First-principles data

| Crystal | Space group | Case | Method | Harmonic heat capacity at 298 K by r2SCAN [J/(mol K)] |
|---|---|---|---|---|
| MgSi3C2N2 | Pmn21 | - | r²SCAN, harmonic, at constant volume | 114.4 |
| MnAuHg | #107 | - | r²SCAN, harmonic, at constant volume | 73.2 |
| AcHO | #62 | - | r²SCAN, harmonic, at constant volume | 54.6 |
| SrBi3 | #221 | - | r²SCAN+rVV10, harmonic, at constant volume | 98.8 |
| Ti4MoC4N | #194 | - | r²SCAN, harmonic, at constant volume | 173 |
| Sr2Ca2Dy2NiAl2O11 | C2/m | - | r²SCAN, harmonic, at constant volume | 390 |
| ordered Hf0.75Ti0.25O2 | #2 | - | r²SCAN, harmonic, at constant volume | 55.8 |
| K2NiF4-type Ba2ZrO4 | - | - | r²SCAN, harmonic, at constant volume | 149.8 |
| LaGa2 | #191 | element: Ga | r²SCAN, harmonic, at constant volume | 72.0 |